Computed values

[r2SCAN meta-GGA] Ca2Pd4Zn5 [Fmmm, orthorhombic]: real dielectric function ε1(633 nm) = -12, ε2 at 633 nm = 12
[r2SCAN meta-GGA] CoNi2 [Cmcm, orthorhombic]: bare Drude plasma energy = 6.88 eV, minimum unscreened ħω_p over polarizations = 6.77 eV, lowest-energy plasmon = 11.65 eV, plasmonic quality factor −ε1/ε2 at 633 nm = 0.44, solar-weighted absorptance of an optically thick sample = 28 %, luminous transmittance T_lum for a 10 nm thin film = 17 %